First-principles data

r2SCAN+U run on CuFeCr2O7 (space group #1) finished: depth of the other spin channel's band edge below the valence band maximum = 1.09 eV, absolute difference between majority- and minority-spin CBM energies = 1.24 eV
r2SCAN+U run on Y2NiB4O10 (space group #14) finished: depth of the other spin channel's band edge below the valence band maximum = 0.40 eV, absolute difference between majority- and minority-spin CBM energies = 1.39 eV
r2SCAN run on Ca2ScNpN4 (space group P2/m) finished: depth of the other spin channel's band edge below the valence band maximum = 1.21 eV, absolute difference between majority- and minority-spin CBM energies = 0.18 eV
r2SCAN+U run on Fr3Ni2O4 (space group #11) finished: depth of the other spin channel's band edge below the valence band maximum = 0.03 eV, absolute difference between majority- and minority-spin CBM energies = 0.46 eV
r2SCAN+U run on Cs2Np2(PO4)F7 (space group #14) finished: depth of the other spin channel's band edge below the valence band maximum = 0.83 eV, absolute difference between majority- and minority-spin CBM energies = 1.03 eV
r2SCAN+U run on MnP4O12 (space group #14) finished: depth of the other spin channel's band edge below the valence band maximum = 0.01 eV, absolute difference between majority- and minority-spin CBM energies = 1.12 eV
r2SCAN run on KCdBe2F8 (space group #12) finished: depth of the other spin channel's band edge below the valence band maximum = 0.01 eV, absolute difference between majority- and minority-spin CBM energies = 5.21 eV
r2SCAN+rVV10 run on PuIBrCl (space group Imm2) finished: depth of the other spin channel's band edge below the valence band maximum = 1.32 eV, absolute difference between majority- and minority-spin CBM energies = 1.67 eV
r2SCAN+U run on Li2MnOF3 (space group #76) finished: depth of the other spin channel's band edge below the valence band maximum = 1.33 eV, absolute difference between majority- and minority-spin CBM energies = 1.86 eV
r2SCAN+U run on CuHgPuO5 (space group #15) finished: depth of the other spin channel's band edge below the valence band maximum = 0.68 eV, absolute difference between majority- and minority-spin CBM energies = 0.93 eV
r2SCAN+U run on Cs4LiPu3O12 (space group #87) finished: depth of the other spin channel's band edge below the valence band maximum = 0.25 eV, absolute difference between majority- and minority-spin CBM energies = 0.43 eV
r2SCAN run on K6PaO6 (space group #148) finished: depth of the other spin channel's band edge below the valence band maximum = 0.25 eV, absolute difference between majority- and minority-spin CBM energies = 2.85 eV